Calculations on As3 Na1 Zn4 (P4/mmm, No. 123) with HSE06 yield a cell volume V of 169.0 Å³, a number of atoms in the cell of 8 and a volume per atom of 21.12 Å³.
With r2SCAN, we obtain for Ta6NbAl (Pm-3) a unit cell volume of 142.8 Å³ and a number of atoms in the cell of 8.
With PBE, we obtain for L10 AuAg (P4/mmm) a cell volume of 35.62 Å³, a number of atoms in the cell of 2 and a volume per atom of 17.81 Å³.
With vdW-DF3-opt1, we obtain for Cd1 Mg2 Se4 Zn1 (Pmm2, No. 25) a unit cell volume of 205.7 Å³, a number of formula units Z of 1 and a volume per atom of 25.71 Å³.
With PBE, we obtain for PbSrSn2O6 (P4/mmm) a volume of the unit cell (10 atoms) of 139.8 Å³ and a volume per atom of 13.98 Å³.
Calculations on Ag2 Sc1 Y1 (Fm3̄m, No. 225) with r2SCAN yield a unit cell volume (16 atoms) of 351.0 Å³.
Calculations on Ba2SrHf3O9 (Cmmm) with MACE-MPA-0 (machine-learned potential) yield a cell volume V (Z = 2) of 439.3 Å³.
Calculations on F14 V3 (I4/m, No. 87) with r²SCAN+rVV10 yield a unit cell volume (34 atoms) of 475.7 Å³.
With rev-vdW-DF2, we obtain for MoVS4 (P-6m2) a conventional cell volume (Z = 1) of 104.7 Å³.
With PET-OMat-S (machine-learned potential), we obtain for As2 Ga1 In1 (P3m1, No. 156) a unit cell volume of 107.1 Å³ and a number of formula units Z of 1.
With PBEsol, we obtain for Co3 Cu3 Mn1 Nb1 (P4̄m2, No. 115) a cell volume (8 atoms) of 93.90 Å³ and a volume per atom of 11.74 Å³.
With r²SCAN+U, we obtain for Ga1 Li1 O4 Ti1 (Imma, No. 74) a unit cell volume (28 atoms) of 289.2 Å³.
With r²SCAN+rVV10, we obtain for Br1 O2 Pb1 Sb1 (Cmcm, No. 63) a unit cell volume of 393.0 Å³ and a number of formula units Z of 4.
Calculations on Ru3 Si2 Ta1 (P4/mmm, No. 123) with HISS yield a unit cell volume of 78.81 Å³ and a number of atoms in the cell of 6.
With PBEsol, we obtain for C2 Ga1 Nb1 (P6₃mc, No. 186) a volume of the conventional unit cell of 105.0 Å³ and a number of atoms in the cell of 8.
With PBEsol, we obtain for CeNi2B2C (I4/mmm) a volume of the conventional unit cell of 130.3 Å³ and a number of formula units Z of 2.
With PBEsol, we obtain for As2 Ni6 P1 (P6̄, No. 174) a unit cell volume (Z = 1) of 105.7 Å³.
With r²SCAN+U, we obtain for Li1 Ni2 O6 Sb1 (R3, No. 146) a volume of the conventional unit cell (hexagonal axes) of 299.4 Å³, a number of atoms in the cell of 30 and a volume per atom of 9.980 Å³.
Calculations on Cs2 Li1 Na1 Se2 (P4̄m2, No. 115) with r2SCAN yield a volume of the unit cell of 190.1 Å³ and a number of atoms in the cell of 6.
Calculations on ReSTe (F-43m) with PBE yield a unit cell volume of 1049 Å³ and a number of atoms in the cell of 48.
With BEEF-vdW, we obtain for InSnIBr2 (C2/m) a unit cell volume of 833.2 Å³ and a number of formula units Z of 4.
With PW91, we obtain for Au1 In1 (P4/mmm, No. 123) a cell volume of 43.54 Å³ and a number of atoms in the cell of 2.
Calculations on Cd1 Hg5 Te6 (P1, No. 1) with PBEsol yield a volume of the conventional unit cell of 359.8 Å³, a number of formula units Z of 1 and a volume per atom of 29.98 Å³.
With r2SCAN, we obtain for altaite (lead telluride) a unit-cell volume of 277.7 Å³, a number of formula units Z of 4 and a volume per atom of 34.71 Å³.